Ba2In3Bi2 in C2/m, No. 12, (100) surface, film thickness 5.8 Å by PBEsol (remark: doubtful: the k-mesh, or the interpolation on it, may be too coarse) → workfunction 3.20 eV
Hf2Ni2Ga, film, in (101) orientation,, ~12 Å thick, indexed on the ordered crystal's axes, outermost Ni replaced by Fe by HSE06 → workfunction 3.47 eV
La3RhBi in Pnma, No. 62, (103) surface by r²SCAN+rVV10 → workfunction 2.72 eV
Ti5C4O in R-3m, No. 166, (10-17) surface by r2SCAN → workfunction 3.83 eV
Zr2TaC2N in P3m1, No. 156, (11-20) surface, film thickness 9.7 Å by HSE06 → workfunction 3.05 eV
Hf3V2Si3 in P6_3/mcm, No. 193, (11-22) surface by r2SCAN → workfunction 3.97 eV
MnCoB3 in Cmcm, No. 63, (170) surface by r2SCAN → workfunction 4.92 eV
Y6MnSn2 in P-62m, No. 189, (10-10) surface, film thickness 7.0 Å by r2SCAN → workfunction 3.07 eV
Cu2Sb2Se5, two-dimensional structure by r²SCAN+SOC → workfunction 5.59 eV
Ti2Mn3Al in P6_3/mmc, No. 194, (10-10) surface by r2SCAN → workfunction 4.24 eV
CeNi2Al3 in P6/mmm, No. 191, (10-11) surface, CeAl2-terminated, with Ni beneath by r2SCAN → workfunction 3.52 eV
ScAu3 in I4/mmm, No. 139, (101) surface by r2SCAN → workfunction 4.75 eV
TlBi2 in P6/mmm, (0001) surface, ending in Tl over 2 Bi by r²SCAN+rVV10 → workfunction 3.44 eV
Y2MgAs2Te in P4/nmm, No. 129, (001) surface by r²SCAN+rVV10 → workfunction 4.82 eV
ZrCo4Zn in F-43m, No. 216, (111) surface, terminated by 3 Co, with Zr beneath by r2SCAN → workfunction 4.70 eV
Sc4SiTe3 in P2/c, (10-1) surface by r2SCAN → workfunction 3.53 eV